[r2SCAN meta-GGA] YF3 (P63/mmc): unit-cell volume = 92.24 Å³, number of atoms in the cell = 8
[EAM (force field)] AlCu (Pmmn): volume of the conventional unit cell = 52.52 Å³, number of formula units Z = 2, volume per atom = 13.13 Å³